| compound | symmetry | case | functional | result |
|---|---|---|---|---|
| Nb2Ru3Sn2 | R3m, rhombohedral | - | r2SCAN meta-GGA | bulk elastic modulus 204 GPa |
| YBiO4 | P21/c | at 600 K | r2SCAN meta-GGA | frequency at 50% cumulative lattice thermal conductivity 52 cm^-1; frequency at 90% cumulative lattice thermal conductivity 260 cm^-1 |